Simulation summary

## chalcopyrite AgInS2 (I-42d)
AMSET without the carriers' screening of phonons (r2SCAN's bands fitted to HSE06's, with spin-orbit coupling) results
POP share of the total electron scattering rate at 600 K (pure crystal): 90 %
n-type power factor anisotropy at 600 K (AMSET, best-axis peak over worst-axis value at the same doping): 1.0
(S²σ)_max along the best-performing axis (n-type, T = 600 K, AMSET): 4.5 μW/(cm K²)
electron conductivity σ_n at 600 K (10¹⁹ electrons/cm³, AMSET): 142 S/cm
AMSET carrier mobility at an n-type doping level of 10¹⁹ cm⁻³ and T = 600 K: 88 cm²/(V s)